Task: estimate the PBE+D3 result for C14 TiCr2 [P63/mmc].
Answer: elastic constant C33 312 GPa, elastic constant C44 61.3 GPa and elastic constant C66 94.1 GPa

Task: estimate the DFT-r2SCAN result for tetragonal Ti<sub>5</sub>Ru<sub>3</sub> [P4/mmm].
Answer: elastic constant C33 311.8 GPa, elastic constant C44 85.80 GPa, Poisson's ratio (Hill average) 0.279, longitudinal speed of sound in a polycrystal 6.493 km/s, transverse speed of sound in a polycrystal 3.597 km/s and elastic Debye temperature 484.3 K

Q: What does DFT-PBEsol give for Ti2N2S [P-3m1]?
A: The elastic constant C33 is 292.0 GPa, the elastic constant C44 is 106.4 GPa, the Poisson's ratio (Hill average) is 0.297, the longitudinal speed of sound in a polycrystal is 8.239 km/s, the transverse speed of sound in a polycrystal is 4.431 km/s and the elastic Debye temperature is 646.2 K.

Task: estimate the DFT-r2SCAN result for eta-carbide-type Ti<sub>4</sub>Ni<sub>2</sub>O.
Answer: elastic constant C33 300 GPa, elastic constant C44 101 GPa and elastic constant C66 101 GPa

Task: estimate the DFT-PBEsol result for tetragonal Al<sub>2</sub>S<sub>3</sub> [I4<sub>1</sub>md] (with the lattice vectors of Al<sub>2</sub>Se<sub>3</sub>).
Answer: elastic constant C33 42.03 GPa, elastic constant C44 17.89 GPa, Poisson's ratio (Hill average) 0.150, longitudinal speed of sound in a polycrystal 4.929 km/s, transverse speed of sound in a polycrystal 3.162 km/s and elastic Debye temperature 343.8 K

Q: What does GFN1-xTB (tight binding) give for ZrWSSe3 [P3m1] (remark: doubtful: it relaxed to a cell whose proportions differ from the given one's by over 8%)?
A: The elastic constant C33 is 75.91 GPa, the elastic constant C44 is 6.87 GPa and the Poisson's ratio (Hill average) is 0.321.

Q: What does DFT-r2SCAN give for tetragonal CaAg<sub>2</sub>Zn<sub>2</sub> [I4/mmm]?
A: The elastic constant C33 is 95.33 GPa, the elastic constant C44 is 24.89 GPa, the Poisson's ratio (Hill average) is 0.366, the longitudinal speed of sound in a polycrystal is 3.744 km/s, the transverse speed of sound in a polycrystal is 1.719 km/s and the elastic Debye temperature is 212.4 K.

Q: What does revPBE give for orthorhombic CsPbBr<sub>3</sub>?
A: The elastic constant C33 is 20.1 GPa, the elastic constant C44 is 5.1 GPa and the elastic constant C66 is 5.7 GPa.

Q: What does DFT-PBEsol give for tetragonal CuInGa<sub>4</sub>Se<sub>8</sub> [P-42m]?
A: The elastic constant C33 is 58.46 GPa, the elastic constant C44 is 27.60 GPa, the Poisson's ratio (Hill average) is 0.269, the longitudinal speed of sound in a polycrystal is 3.689 km/s, the transverse speed of sound in a polycrystal is 2.073 km/s and the elastic Debye temperature is 238.4 K.

Q: What does vdW-DF3-opt2 give for orthorhombic BaV<sub>2</sub>O<sub>6</sub>·H<sub>2</sub>O [P2<sub>1</sub>2<sub>1</sub>2<sub>1</sub>]?
A: The elastic constant C33 is 35.0 GPa, the elastic constant C44 is 15.9 GPa and the elastic constant C66 is 26.6 GPa.

Q: What does DFT-PBEsol give for MgCu3B [P63/mmc]?
A: The elastic constant C33 is 202.0 GPa, the elastic constant C44 is 82.56 GPa, the Poisson's ratio (Hill average) is 0.290, the longitudinal speed of sound in a polycrystal is 5.811 km/s, the transverse speed of sound in a polycrystal is 3.159 km/s and the elastic Debye temperature is 461.9 K.

Task: estimate the SCAN result for Ti2AlN [P63/mmc].
Answer: elastic constant C33 306 GPa, elastic constant C44 138 GPa and elastic constant C66 135 GPa

Task: estimate the AM05 result for LiCaAlF6 [P-31c].
Answer: elastic constant C33 104 GPa, elastic constant C44 47.5 GPa and elastic constant C66 36.9 GPa

Task: estimate the DFT (LDA) result for tetragonal Na<sub>2</sub>O [P4<sub>2</sub>/mnm].
Answer: elastic constant C33 106.4 GPa, elastic constant C44 28.83 GPa and Poisson's ratio (Hill average) 0.318

Task: estimate the optB88-vdW result for TiPd5Si [P4/mmm].
Answer: elastic constant C33 262.4 GPa, elastic constant C44 70.95 GPa, Poisson's ratio (Hill average) 0.323, longitudinal speed of sound in a polycrystal 5.322 km/s, transverse speed of sound in a polycrystal 2.721 km/s and elastic Debye temperature 364.9 K

Task: estimate the DFT-PBEsol result for tetragonal GdSeF [P4/nmm].
Answer: elastic constant C33 144.9 GPa, elastic constant C44 52.99 GPa, largest spin moment on one atom 6.893 μB, Poisson's ratio (Hill average) 0.278, longitudinal speed of sound in a polycrystal 4.574 km/s and transverse speed of sound in a polycrystal 2.538 km/s

Task: estimate the DFT-PBEsol result for tetragonal Y<sub>2</sub>Rh<sub>4</sub>AlGe<sub>3</sub> [P-4m2].
Answer: elastic constant C33 196.7 GPa, elastic constant C44 44.60 GPa and Poisson's ratio (Hill average) 0.392

Task: estimate the DFT-PBEsol result for hexagonal Ta<sub>4</sub>V<sub>3</sub> [P6/mmm].
Answer: elastic constant C33 345.9 GPa, elastic constant C44 67.39 GPa, Poisson's ratio (Hill average) 0.361, longitudinal speed of sound in a polycrystal 4.693 km/s, transverse speed of sound in a polycrystal 2.187 km/s and elastic Debye temperature 292.0 K

Q: What does HISS give for tetragonal W<sub>3</sub>B<sub>2</sub> [P4/mbm]?
A: The elastic constant C33 is 620.2 GPa, the elastic constant C44 is 255.6 GPa, the Poisson's ratio (Hill average) is 0.254, the longitudinal speed of sound in a polycrystal is 6.327 km/s, the transverse speed of sound in a polycrystal is 3.632 km/s and the elastic Debye temperature is 535.4 K.

Q: What does vdW-DF3-opt2 give for MnSiO3 [P21/c]?
A: The elastic constant C33 is 234 GPa, the elastic constant C44 is 52.1 GPa and the elastic constant C66 is 40.1 GPa.

Q: What does DFT-PBEsol give for hexagonal CaCo<sub>3</sub>SnGe [P-6m2]?
A: The elastic constant C33 is 278.0 GPa, the elastic constant C44 is 85.85 GPa, the Poisson's ratio (Hill average) is 0.264, the longitudinal speed of sound in a polycrystal is 5.518 km/s, the transverse speed of sound in a polycrystal is 3.124 km/s and the elastic Debye temperature is 413.0 K.

Task: estimate the LAK result for monoclinic CsH<sub>2</sub>PO<sub>4</sub> [P2<sub>1</sub>/m].
Answer: elastic constant C33 44.7 GPa, elastic constant C44 8.6 GPa and elastic constant C66 9.7 GPa

Q: What does DFT-r2SCAN give for NbSe [P-6m2]?
A: The elastic constant C33 is 318.4 GPa, the elastic constant C44 is 106.6 GPa, the Poisson's ratio (Hill average) is 0.268, the longitudinal speed of sound in a polycrystal is 5.851 km/s, the transverse speed of sound in a polycrystal is 3.293 km/s and the elastic Debye temperature is 417.5 K.

Q: What does DFT-r2SCAN give for tetragonal Ca<sub>4</sub>SbSe<sub>2</sub>Cl [I4/mmm]?
A: The elastic constant C33 is 82.14 GPa, the elastic constant C44 is 23.26 GPa, the Poisson's ratio (Hill average) is 0.225, the longitudinal speed of sound in a polycrystal is 4.790 km/s, the transverse speed of sound in a polycrystal is 2.854 km/s and the elastic Debye temperature is 310.5 K.